First-principles data

Task: estimate the r²SCAN+SOC result for chalcopyrite InCuTe2.
Answer: spin-orbit splitting energy Δ0 of the valence band 0.52 eV, valence-band spin-splitting energy 0.00 meV, spin-splitting coefficient αVB 0.18 eV Å, CB spin splitting 0.00 meV and linear spin-splitting coefficient of the conduction band 0.25 eV Å

Task: estimate the r²SCAN result for Ti4CoIr3 (space group I4/mmm).
Answer: average atomic basin volume of titanium from Bader analysis 9.1 Å3, average atomic basin volume of cobalt from Bader analysis 14.0 Å3 and average atomic basin volume of iridium from Bader analysis 22.3 Å3

Task: estimate the r²SCAN+SOC result for conduction-band electrons in monoclinic ZnN6 (space group P2_1/c, monoclinic) (remark: The electrons are so heavy that they may hop rather than move in bands, which the calculation assumes).
Answer: S at carrier concentration 1e+18 cm⁻³ and T = 600 K -759 μV K⁻¹, S at carrier concentration 1e+19 cm⁻³ and T = 600 K -560 μV K⁻¹, S at carrier concentration 1e+20 cm⁻³ and T = 600 K -361 μV K⁻¹ and S at carrier concentration 1e+21 cm⁻³ and T = 600 K -158 μV K⁻¹

Q: What does a learned potential, on slabs that it relaxed and DFT didn't give for Ge9O17 (space group P21)?
A: The area-weighted surface energy of the Wulff shape (MLIP-relaxed slabs, no DFT relaxation) is 0.87 J m⁻², the percentage area of the dominant form in the equilibrium habit, from slabs optimised with a machine-learned interatomic potential and not DFT is 53 %, the equilibrium crystal shape (ECS) flatness (slabs relaxed by ML potential, not DFT) is 2.35, the Wulff shape elongation (MLIP-relaxed slabs, no DFT relaxation) is 1.11 and the Wulff shape sphericity (MLIP-relaxed slabs, no DFT relaxation) is 0.77.